{"formula": "ZrHfEuRaO₆", "sg": "#216", "xc": "r²SCAN", "Hf–O nearest-neighbor distance [Å]": 2.08, "Zr–O nearest-neighbor distance [Å]": 2.10, "Eu–O nearest-neighbor distance [Å]": 2.96, "Ra–O nearest-neighbor distance [Å]": 2.96}
{"formula": "G-phase Al₁₆Co₇Hf₆", "xc": "r2SCAN+DMFT at 600 K with a fixed double counting", "magnetic-ion PDOS normalized to the total DOS at the poorer DMFT gap edge (0 when the gap is absent or determined by a wide band) [%]": 0.00}
{"formula": "LiO", "sg": "#136", "case": "ε_[100] = -0.8%, uniaxial", "xc": "PET-OMat-S (machine-learned potential)", "lowest Γ-point phonon frequency excluding acoustic modes (imaginary reported as negative) [cm⁻¹]": 159.8}
{"formula": "MgBe2S3", "sg": "Cc", "xc": "r2SCAN+rVV10", "largest eigenvalue of κ_lat (r2SCAN, phonon BTE, T = 300 K) [W/m-K]": 22.51}
{"formula": "Li3CrF6", "sg": "Pna21", "xc": "r2SCAN+U", "hydrostatic pressure coefficient of the energy gap [meV/GPa]": 8.8, "calculated band-gap deformation potential dE_g/d ln V [eV]": -0.54, "calculated logarithmic volume derivative of the minimum direct bandgap [eV]": -0.54, "d(log moment)/d(log volume)": 0.02, "modulus of hydrostatic compression [GPa]": 61.9}
{"formula": "NbLi₃O₄", "sg": "#13", "case": "mobile holes (h⁺)", "xc": "r2SCAN + SOC", "Seebeck coefficient at 300 K and a carrier concentration of 1e+18 cm⁻³ [μV/K]": 723, "Seebeck coefficient at 300 K and a carrier concentration of 1e+19 cm⁻³ [μV/K]": 525, "Seebeck coefficient at 300 K and a carrier concentration of 1e+20 cm⁻³ [μV/K]": 327, "Seebeck coefficient at 300 K and a carrier concentration of 1e+21 cm⁻³ [μV/K]": 136}
{"formula": "Zr₂Al₂O₇ glass", "case": "F at the O position (FO), mean of the individual site values, EF at the valence band top, Δμ = 0 relative to the F₂ and O₂ molecules", "xc": "r²SCAN", "remark": "the same calculation in HSE06 failed its lab check; a learned potential made the glass", "defect formation energy (q = +1) [eV]": -2.56, "defect formation energy (q = 0) [eV]": 1.00, "defect formation energy (q = -1) [eV]": 4.93}
{"formula": "AgNCO", "sg": "#11", "case": "ε_biax = +2% in the (001) plane, all other strains zero", "xc": "HSE06+D3", "lowest Γ-point phonon frequency excluding acoustic modes (imaginary reported as negative) [cm⁻¹]": 41.40}
{"formula": "Cu₄NaS₄", "sg": "#164", "xc": "r²SCAN", "occupation n_3d per Cu atom": 9.7, "DOS-weighted average of E − EF over occupied Cu 3d states [eV]": -2.47, "occupation n_3p per S atom": 4.8, "DOS-weighted average of E − EF over occupied S 3p states [eV]": -4.40}
{"formula": "O'3-NiNaO₂", "sg": "#12", "xc": "r2SCAN, under hydrostatic pressure", "bulk modulus B under hydrostatic conditions [GPa]": 127}
{"formula": "Zn₂Cu₂CaB", "sg": "#123", "xc": "HSE", "remark": "without LO-TO splitting", "ω_max(Γ) [cm⁻¹]": 534}
{"formula": "V₂CaO₄", "sg": "#70", "xc": "r2SCAN+U", "modulus of elasticity in shear [GPa]": 31.1, "elastic modulus (E) [GPa]": 85.4, "Poisson ratio (ν)": 0.38, "D_calc [g/cm^3]": 4.07, "modulus of hydrostatic compression [GPa]": 70.6, "universal anisotropic index": 23}
{"formula": "ZrSiTe", "sg": "#129", "case": "electron transport", "xc": "r2SCAN + SOC", "remark": "The undoped crystal's own electrons and holes change the coefficient by 10 μV/K or more up to 10²¹ per cm³ at 300 K, up to 10²¹ at 600 K and up to 10²¹ at 900 K, and the second set's often at heavier doping and lower temperature too. Those values hang on the overlap, and on giving electrons and holes the same relaxation time. r2SCAN can close a real gap. HSE06 gives these bands no gap", "Seebeck coefficient at 300 K and a carrier concentration of 1e+20 cm⁻³ [μV/K]": -4, "Seebeck coefficient at 300 K and a carrier concentration of 1e+21 cm⁻³ [μV/K]": -1}
{"formula": "BiInMnZr₆", "sg": "#174", "xc": "PET-OMat-S (machine-learned potential)", "polycrystalline transverse sound velocity [km s⁻¹]": 2.313, "Debye temperature (elastic) [K]": 274.4}
{"formula": "AlCu₂BSe₄", "sg": "#82", "case": "mobile holes (h⁺)", "xc": "r2SCAN + SOC", "Seebeck coefficient at 300 K and a carrier concentration of 1e+18 cm⁻³ [μV/K]": 503, "Seebeck coefficient at 300 K and a carrier concentration of 1e+19 cm⁻³ [μV/K]": 314, "Seebeck coefficient at 300 K and a carrier concentration of 1e+20 cm⁻³ [μV/K]": 166, "Seebeck coefficient at 300 K and a carrier concentration of 1e+21 cm⁻³ [μV/K]": 80}
{"formula": "trigonal SrGe₂(011̄1) slab", "case": "Ge termination above Sr", "xc": "r²SCAN", "isotropic part of the surface stress tensor (positive for tension) [N/m]": 1.4}